First-principles data

Ba2ZrTiO6 [Fm-3m]
functional: PBE+U
unit-cell volume: 562.3 Å³
number of atoms in the cell: 40

V8CrRe [C2/m, monoclinic]
functional: MACE-MPA-0 (machine-learned potential)
unit cell volume (Z = 2): 267.3 Å³

Li4SiGeS6 [Cm, monoclinic]
functional: r²SCAN
cell volume: 470.8 Å³
number of formula units Z: 2
volume per atom: 19.62 Å³

Y2ScAlO6 [P4/mmm, tetragonal]
functional: PW91
conventional cell volume (10 atoms): 114.8 Å³

WSiC2 [Pmn21]
functional: GGA-PBEsol
cell volume: 91.68 Å³
number of atoms in the cell: 8

CaNiMnGe2 [I-4m2, tetragonal]
functional: GGA-PBEsol
unit cell volume: 164.4 Å³
number of atoms in the cell: 10
volume per atom: 16.44 Å³

Sr2TiSnO6 [P4/mmm, tetragonal]
functional: optB88-vdW+U
conventional cell volume (10 atoms): 130.4 Å³

In3Ga2Al2N7 [I-4m2]
functional: r²SCAN
unit cell volume: 356.8 Å³
number of formula units Z: 2

Sc2Ti3Si4 [Pnma, orthorhombic]
functional: r²SCAN
unit cell volume (Z = 4): 592.6 Å³

Na2ThP2 [P-3m1, trigonal]
functional: r²SCAN
volume of the conventional unit cell: 122.9 Å³
number of atoms in the cell: 5

V19Te16 [Pm, monoclinic]
functional: r²SCAN+rVV10
cell volume: 772.1 Å³
number of atoms in the cell: 35

ScCrF5 [C2/c, monoclinic]
functional: r²SCAN+U+rVV10
volume of the conventional unit cell: 394.8 Å³
number of atoms in the cell: 28
volume per atom: 14.10 Å³